At the Meep, on r2SCAN level, ZnSc2Ge2 in P4/mbm, no. 127 shows an ER of the wire-grid polarizer (WGP) at 365 nm of 31.9 dB and a pass-axis transmittance of the wire grid at 365 nm of 65 %. According to Meep, on r2SCAN, Sc2Os5B4 in Pbam has an ER of the wire-grid polarizer (WGP) at 365 nm of 50.6 dB and a pass-axis transmittance of the wire grid at 365 nm of 57 %.